First-principles data

* Y2Cu2GeSn (space group P-6m2): vdW-DF3-opt2 unit cell volume 120.9 Å³, number of formula units Z 1, volume per atom 20.15 Å³
* VAsTe4 (space group C2/m, no. 12): r2SCAN+rVV10 unit cell volume 337.7 Å³, number of atoms in the cell 12, volume per atom 28.14 Å³
* CaCuP (space group I41md, no. 109): r²SCAN cell volume 221.4 Å³, number of atoms in the cell 12
* ZrPtGe2 (space group P4/nmm, no. 129): GGA-PBEsol unit cell volume (8 atoms) 135.7 Å³, volume per atom 16.96 Å³
* Rb5Ba3WSb3O16 (space group P1, no. 1): r²SCAN cell volume V (28 atoms) 549.9 Å³
* SbTaBi2F2 (space group P-6m2): PBE+D3(BJ) volume of the unit cell 121.6 Å³, number of formula units Z 1, volume per atom 20.27 Å³
* Sn3Si4C3 (space group R3m, no. 160): GGA-PBEsol volume of the unit cell (hexagonal axes, Z = 3) 528.8 Å³
* KH3Se2O6 (space group Pbcn, no. 60): rVV10 cell volume 626.4 Å³, number of formula units Z 4
* YTiAu2Ge2 (space group P3m1, no. 156): AM05 (remark: doubtful) cell volume V (6 atoms) 110.1 Å³
* ordered In0.5Ga0.5S (space group P63mc, no. 186): PBE+D3(BJ) cell volume (8 atoms) 190.5 Å³
* MoAlSb (space group I4mm, no. 107): r²SCAN conventional cell volume 102.2 Å³, number of atoms in the cell 6
* AlB2-type CaSi2 (space group P6/mmm, no. 191): r²SCAN unit-cell volume 61.02 Å³, number of atoms in the cell 3
* Pb2MnNbO6 (space group P1, no. 1): PBE+U volume of the conventional unit cell 134.5 Å³, number of formula units Z 1, volume per atom 13.45 Å³
* Ti2Rh (space group I4/mmm): rMS-RPBEl unit cell volume (Z = 2) 92.07 Å³
* GdRh5H4 (space group P1): r²SCAN volume of the conventional unit cell (10 atoms) 113.1 Å³, volume per atom 11.31 Å³
* Ta4AlC3 (space group P63/mmc, no. 194): r2SCAN+D4 conventional cell volume (16 atoms) 202.4 Å³
* GeSeS (space group P21/c, no. 14): r2SCAN+rVV10 cell volume V 308.9 Å³, number of formula units Z 4
* SrTi2O4 (space group Cmcm, no. 63): r2SCAN+U volume of the unit cell 330.4 Å³, number of atoms in the cell 28
* Cu6Te3S (space group R3c, no. 161): r2SCAN+rVV10 cell volume V (hexagonal axes) 1113 Å³, number of formula units Z 6
* CaMg2C3N6 (space group C2/m, no. 12): PET-OMAD-S (machine-learned potential) cell volume V 284.6 Å³, number of formula units Z 2
* LuGaAl2S6 (space group R3m, no. 160): MACE-MPA-0+D3(BJ) (machine-learned potential) cell volume (hexagonal axes) 612.3 Å³, number of formula units Z 3
* MgRhN (space group P42/mmc, no. 131): r²SCAN volume of the conventional unit cell (6 atoms) 79.77 Å³
* YIn2GaN4 (space group P-42m, no. 111): r²SCAN volume of the unit cell (8 atoms) 120.4 Å³
* Tl2O6BrCl (space group R3m, no. 160): MACE-MPA-0 (machine-learned potential) volume of the unit cell (hexagonal axes) 601.3 Å³, number of atoms in the cell 30